We ran DFT-HSE06 on TiNbO$_4$ (P2$_1$/c, #14) and found that its calculated band gap is 0.98 eV.

We ran DFT-PBEsol on Al4N3P (P-43m) (+1.5% biaxial strain in the (001) plane) and found that its calculated band gap is 0.00 eV.

We ran DFT-HSE06 on Cu$_2$ZnO$_2$ (P3$_1$21, #152) and found that its calculated band gap is 1.77 eV.

We ran DFT-HSE06 on ZrPSe (Immm) and found that its calculated band gap is 0.00 eV.